Computed values

We ran r²SCAN on tetragonal Ce2Ir4GeSi3 [P-4m2, No. 115] and found that its Ge-site Vzz is -6.31 ×10²¹ V/m², its η of the EFG at Ge is 0.00, its abs(CQ) for Ge is 29.9 MHz and its highest Ge NQR frequency is 4.99 MHz.

We ran r²SCAN on LaScNiP2 [P63mc] and found that its La-site Vzz is -2.70 ×10²¹ V/m², its η of the EFG at La is 0.00, its abs(CQ) for La is 13.4 MHz, its highest La NQR frequency is 2.88 MHz, its Sc-site Vzz is 0.70 ×10²¹ V/m² and its η of the EFG at Sc is 0.00.

When orthorhombic LaCu2In [Pmma, No. 51] is calculated with r²SCAN, the La-site Vzz is -1.90 ×10²¹ V/m², the η of the EFG at La is 0.61, the abs(CQ) for La is 9.44 MHz, the highest La NQR frequency is 1.94 MHz, the In-site Vzz is -5.01 ×10²¹ V/m² and the η of the EFG at In is 0.30.

We ran r2SCAN+rVV10 on Ag3SnCl8 [C222] and found that its Sn-site Vzz is 4.18 ×10²¹ V/m² and its η of the EFG at Sn is 0.20.

When monoclinic ZnMnF4 [C2/c, No. 15] is calculated with r2SCAN+U, the Zn-site Vzz is -3.46 ×10²¹ V/m², the η of the EFG at Zn is 0.66, the abs(CQ) for Zn is 10.2 MHz, the highest Zn NQR frequency is 2.86 MHz, the Mn-site Vzz is 5.75 ×10²¹ V/m² and the η of the EFG at Mn is 0.62.

When CaMg2VF8 [Cmmm] is calculated with r2SCAN+U, the Ca-site Vzz is 1.51 ×10²¹ V/m², the η of the EFG at Ca is 0.08, the abs(CQ) for Ca is 1.49 MHz, the highest Ca NQR frequency is 0.319 MHz, the Mg-site Vzz is 1.26 ×10²¹ V/m² and the η of the EFG at Mg is 0.45.

We ran r²SCAN on orthorhombic CaAlF5 [Immm, No. 71] and found that its Ca-site Vzz is 3.77 ×10²¹ V/m², its η of the EFG at Ca is 0.59, its abs(CQ) for Ca is 3.72 MHz, its highest Ca NQR frequency is 0.768 MHz, its Al-site Vzz is -1.99 ×10²¹ V/m² and its η of the EFG at Al is 0.72.

When MnPd2Zn [I4/mmm] is calculated with r²SCAN, the Mn-site Vzz is -1.52 ×10²¹ V/m², the η of the EFG at Mn is 0.00, the abs(CQ) for Mn is 12.1 MHz, the highest Mn NQR frequency is 3.64 MHz, the Pd-site Vzz is 4.81 ×10²¹ V/m² and the η of the EFG at Pd is 0.00.

When tetragonal LaCuGeN [P4/nmm, No. 129] is calculated with r²SCAN, the La-site Vzz is -5.82 ×10²¹ V/m², the η of the EFG at La is 0.00, the abs(CQ) for La is 29.0 MHz, the highest La NQR frequency is 6.22 MHz, the Cu-site Vzz is -1.37 ×10²¹ V/m² and the η of the EFG at Cu is 0.00.

We ran r²SCAN on orthorhombic CaPtZn [Pnma, No. 62] and found that its Ca-site Vzz is 1.11 ×10²¹ V/m², its η of the EFG at Ca is 0.39, its abs(CQ) for Ca is 1.09 MHz, its highest Ca NQR frequency is 0.231 MHz, its Zn-site Vzz is 2.71 ×10²¹ V/m² and its η of the EFG at Zn is 0.65.

We ran r2SCAN+rVV10 on monoclinic CsTe4 [P2_1/c, No. 14] and found that its Cs-site Vzz is 2.05 ×10²¹ V/m², its η of the EFG at Cs is 0.63, its abs(CQ) for Cs is 0.170 MHz and its highest Cs NQR frequency is 0.035 MHz.

We ran r²SCAN on orthorhombic Hf4Ni3Pd [Pmm2, No. 25] and found that its Pd-site Vzz is 13.0 ×10²¹ V/m², its η of the EFG at Pd is 0.39, its abs(CQ) for Pd is 207 MHz and its highest Pd NQR frequency is 60.3 MHz.

We ran r²SCAN on tetragonal Ba2V2OSe2F2 [I4/mmm, No. 139] and found that its Se-site Vzz is -2.58 ×10²¹ V/m², its η of the EFG at Se is 0.00, its F-site Vzz is 1.05 ×10²¹ V/m² and its η of the EFG at F is 0.00.

When monoclinic CaSnGe2O6 [C2/c, No. 15] is calculated with r²SCAN, the Ge-site Vzz is -11.2 ×10²¹ V/m², the η of the EFG at Ge is 0.92, the abs(CQ) for Ge is 53.2 MHz and the highest Ge NQR frequency is 8.22 MHz.

When triclinic AgPd(SO4)2 [P-1, No. 2] is calculated with r²SCAN, the Ag-site Vzz is 3.46 ×10²¹ V/m², the η of the EFG at Ag is 0.32, the S-site Vzz is -2.92 ×10²¹ V/m², the η of the EFG at S is 0.71, the abs(CQ) for S is 4.90 MHz and the highest S NQR frequency is 2.65 MHz.

When hexagonal BaMgCu [P-62m, No. 189] is calculated with r²SCAN, the Ba-site Vzz is 4.36 ×10²¹ V/m², the η of the EFG at Ba is 0.13, the abs(CQ) for Ba is 24.9 MHz, the highest Ba NQR frequency is 12.5 MHz, the Mg-site Vzz is 0.74 ×10²¹ V/m² and the η of the EFG at Mg is 0.86.